Calculated properties

Ba₂FeWO₆ double perovskite (space group Fm-3m), double counting: following, kelvin: 600 by PBEsol+DMFT at 600 K, paramagnetic → paramagnet's gap by DMFT 1.2 eV, paramagnet's largest lasting local moment along one axis by DMFT 3.8 μB, largest instantaneous local moment along one axis by DMFT 3.86 μB
cubic Th₃Co₃Sb₄ (space group I-43d) by PBEsol+DMFT at 600 K with a fixed double counting, paramagnetic → paramagnet's gap by DMFT 0.0 eV, mass enhancement by DMFT 1.4, electronic heat capacity coefficient γ by DMFT, per formula unit 61.3 mJ/(mol K²), largest instantaneous local moment along one axis by DMFT 1.44 μB, paramagnet's largest lasting local moment along one axis by DMFT 0.4 μB
monoclinic MnRuBr₅ (space group Cm), double counting: following, kelvin: 600 by PBEsol+DMFT at 600 K, paramagnetic → paramagnet's gap by DMFT 0.4 eV, paramagnet's largest lasting local moment along one axis by DMFT 4.8 μB, largest instantaneous local moment along one axis by DMFT 4.86 μB
tetragonal ThCo₂Ge₂ (space group I4/mmm), double counting: fixed, kelvin: 600 by PBEsol+DMFT at 600 K with a fixed double counting, paramagnetic → paramagnet's gap by DMFT 0.0 eV, mass enhancement by DMFT 1.9, electronic heat capacity coefficient γ by DMFT, per formula unit 45.0 mJ/(mol K²), paramagnet's largest lasting local moment along one axis by DMFT 0.5 μB, largest instantaneous local moment along one axis by DMFT 1.46 μB
monoclinic NiFeO(AsO₄) (space group C2/c), double counting: following, kelvin: 600 by PBEsol+DMFT at 600 K, paramagnetic → paramagnet's gap by DMFT 3.3 eV, paramagnet's largest lasting local moment along one axis by DMFT 4.7 μB, largest instantaneous local moment along one axis by DMFT 4.75 μB
rhombohedral YFe₂H₃ (space group R-3m), double counting: fixed, kelvin: 600 by PBEsol+DMFT at 600 K with a fixed double counting, paramagnetic → paramagnet's gap by DMFT 0.0 eV, paramagnet's largest lasting local moment along one axis by DMFT 2.8 μB, largest instantaneous local moment along one axis by DMFT 2.94 μB
cubic Ni₂CoSe₄ (space group Fd-3m), double counting: fixed, kelvin: 600 by PBEsol+DMFT at 600 K with a fixed double counting, paramagnetic → paramagnet's gap by DMFT 0.0 eV, mass enhancement by DMFT 1.4, electronic heat capacity coefficient γ by DMFT, per formula unit 14.2 mJ/(mol K²), paramagnet's largest lasting local moment along one axis by DMFT 0.4 μB, largest instantaneous local moment along one axis by DMFT 1.61 μB
tetragonal Sr₂TiVO₆ (space group P4/mmm), double counting: following, kelvin: 600 by PBEsol+DMFT at 600 K, paramagnetic → paramagnet's gap by DMFT 0.0 eV, mass enhancement by DMFT 1.9, electronic heat capacity coefficient γ by DMFT, per formula unit 19.5 mJ/(mol K²), paramagnet's largest lasting local moment along one axis by DMFT 0.6 μB, largest instantaneous local moment along one axis by DMFT 1.58 μB
orthorhombic BaThTi₂O₆ (space group Pmc2₁), double counting: following, kelvin: 600 by PBEsol+DMFT at 600 K, paramagnetic → paramagnet's gap by DMFT 0.0 eV, paramagnet's largest lasting local moment along one axis by DMFT 0.9 μB, largest instantaneous local moment along one axis by DMFT 1.32 μB
tetragonal Ba₃Mn₄Rh₂As₆ (space group I4/mmm), double counting: fixed, kelvin: 600 by PBEsol+DMFT at 600 K with a fixed double counting, paramagnetic → paramagnet's gap by DMFT 0.0 eV, paramagnet's largest lasting local moment along one axis by DMFT 3.7 μB, largest instantaneous local moment along one axis by DMFT 3.85 μB
tetragonal Co₂FeAl (space group I4/mmm), double counting: fixed, kelvin: 600 by PBEsol+DMFT at 600 K with a fixed double counting, paramagnetic → paramagnet's gap by DMFT 0.0 eV, paramagnet's largest lasting local moment along one axis by DMFT 2.5 μB, largest instantaneous local moment along one axis by DMFT 2.74 μB
tetragonal BeMnSiO₄ (space group I-4), u: 6.8, double counting: following, kelvin: 600 by PBEsol+DMFT at 600 K with U = 6.8 eV and no U on the anions, paramagnetic → paramagnet's gap by DMFT 3.7 eV, paramagnet's largest lasting local moment along one axis by DMFT 4.8 μB, largest instantaneous local moment along one axis by DMFT 4.84 μB
tetragonal BaNi₂Pb (space group P4mm), double counting: fixed, kelvin: 600 by PBEsol+DMFT at 600 K with a fixed double counting, paramagnetic → paramagnet's gap by DMFT 0.0 eV, mass enhancement by DMFT 1.8, electronic heat capacity coefficient γ by DMFT, per formula unit 26.8 mJ/(mol K²), paramagnet's largest lasting local moment along one axis by DMFT 0.3 μB, largest instantaneous local moment along one axis by DMFT 1.03 μB
orthorhombic Fe3B (space group Pnma), double counting: fixed, kelvin: 600 by PBEsol+DMFT at 600 K with a fixed double counting, paramagnetic → paramagnet's gap by DMFT 0.0 eV, mass enhancement by DMFT 2.9, electronic heat capacity coefficient γ by DMFT, per formula unit 65.3 mJ/(mol K²), paramagnet's largest lasting local moment along one axis by DMFT 1.6 μB, largest instantaneous local moment along one axis by DMFT 2.26 μB
Fe6AuGa (space group R-3m), double counting: fixed, kelvin: 600 by PBEsol+DMFT at 600 K with a fixed double counting, paramagnetic → paramagnet's gap by DMFT 0.0 eV, paramagnet's largest lasting local moment along one axis by DMFT 2.4 μB, largest instantaneous local moment along one axis by DMFT 2.64 μB
cubic Fe₂NiGa (space group F-43m), double counting: fixed, kelvin: 600 by PBEsol+DMFT at 600 K with a fixed double counting, paramagnetic → paramagnet's gap by DMFT 0.0 eV, paramagnet's largest lasting local moment along one axis by DMFT 2.4 μB, largest instantaneous local moment along one axis by DMFT 2.67 μB